compound, space group, theory, Re(ε) at 633 nm, "optical dielectric constant (imaginary part, 633 nm)"
Co2MnSn, Fm-3m, r2SCAN, 15, 12